Crystal  Space group  System  Theory  Result
NaFe2Cl7  P21  -  DFT-PBE  theoretical min. direct gap 1.35 eV
intermetallic Y₆Co₆Ni₁₆Zn  Fm-3m, cubic  double counting: fixed, kelvin: 600  PBEsol+DMFT at 600 K with a fixed double counting  percentage of magnetic-ion-derived states at the poorer edge of the DMFT gap E_g, reported as 0 if E_g is zero or set by a wide band 0.0 %